ScZr2Ti (space group Pmmn, #59)
functional: DFT (r2SCAN)
Sc 3d PDOS at EF (states/eV/Sc atom): 0.95
Zr 4d PDOS at EF (states/eV/Zr atom): 0.91
Ti 3d PDOS at EF (states/eV/Ti atom): 1.06